Ca4Ir8P7 (calcium iridium phosphide) [P21/m] was studied in DFT-r2SCAN, where its density equals 9.94 g/cm³, its energy above competing phases equals -14 meV/atom, its cohesive energy equals 5.69 eV/atom and its states at Fermi level equals 0.40 per eV per atom.

Hf2ZrNbN4 [Pmmm] was studied in DFT-r2SCAN, where its density equals 10.83 g/cm³, its mean distance to the nearest neighbour equals 2.243 Å, its lattice constant a equals 3.186 Å, its lattice constant b equals 4.508 Å, its lattice constant c equals 6.374 Å and its mean distance from the Nb site to its 6 nearest neighbours equals 2.254 Å.

YRu2Si2 (yttrium ruthenium silicide) [I4/mmm] was studied in DFT-r2SCAN, where its density equals 6.97 g/cm³, its energy above competing phases equals -171 meV/atom, its cohesive energy equals 6.18 eV/atom and its states at Fermi level equals 0.42 per eV per atom.

Ga4Al4P3As5 [Cm] was studied in DFT-r2SCAN, where its density equals 4.050 g/cm³, its mean distance to the nearest neighbour equals 2.410 Å, its lattice constant a equals 13.12 Å, its lattice constant b equals 3.959 Å, its lattice constant c equals 13.70 Å and its β of the conventional cell equals 100.1 °.

Tl2TiO3 (thallium titanium oxide) [Pnma] was studied in DFT-r2SCAN, where its density equals 7.22 g/cm³, its energy above competing phases equals -49 meV/atom and its cohesive energy equals 4.97 eV/atom.

Within DFT-r2SCAN, Mg2Pt intermetallic [P6222] is found to have a density of 8.01 g/cm³, a cohesive energy of 3.67 eV/atom and a states at Fermi level of 0.355 per eV per atom.

NiScF7 [P21] was studied in DFT-r2SCAN, where its density equals 3.80 g/cm³, its energy above competing phases equals -5 meV/atom and its cohesive energy equals 4.39 eV/atom.

amorphous Fe62B33W5 was studied in DFT-r2SCAN (remark: a learned potential made the glass), where its density equals 8.01 g/cm³.

LaY4Al [P4/mmm] was studied in DFT-r2SCAN, where its density equals 4.64 g/cm³.

Within r2SCAN+rVV10, amorphous 83SiO2–14B2O3–2.9P2O5 (mol%) (remark: a learned potential made the glass) is found to have a density of 2.115 g/cm³, a Young's modulus of 49.7 GPa, a mean coordination of the cations of 3.77, a mean bond length of 1.566 Å and a formation energy of -2.83 eV/atom.

Na2LiSn3N3 (sodium lithium tin nitride) [Cmc21] was studied in r2SCAN+rVV10, where its density equals 4.97 g/cm³, its energy above competing phases equals 24 meV/atom and its cohesive energy equals 3.43 eV/atom.

Co3C2 (cobalt carbide) [P63/mmc] was studied in DFT-r2SCAN, where its density equals 5.80 g/cm³, its energy above competing phases equals 310 meV/atom, its cohesive energy equals 5.57 eV/atom and its states at Fermi level equals 0.59 per eV per atom.

CeK3P2S8 [P21/c] was studied in r2SCAN+rVV10 (remark: elastically unstable), where its density equals 2.65 g/cm³.

SnSe (tin selenide) [Pm-3m] was studied in DFT-r2SCAN, where its density equals 6.654 g/cm³, its mean distance to the nearest neighbour equals 3.176 Å, its lattice constant a equals 3.668 Å and its mean distance from the Se site to its 8 nearest neighbours equals 3.176 Å. As measured, SnSe (orthorhombic, Pnma) has a density of 6.19 g/cm³.

KCuTe (potassium copper telluride) [P63/mmc] was studied in DFT-r2SCAN, where its density equals 4.46 g/cm³, its energy above competing phases equals -6 meV/atom and its cohesive energy equals 3.05 eV/atom.

Zn3Te2O [Cmc21] was studied in DFT-r2SCAN, where its density equals 6.035 g/cm³, its mean distance to the nearest neighbour equals 2.215 Å, its lattice constant a equals 12.04 Å, its lattice constant b equals 6.668 Å, its lattice constant c equals 6.409 Å and its mean distance from O to its 4 nearest neighbours equals 2.015 Å.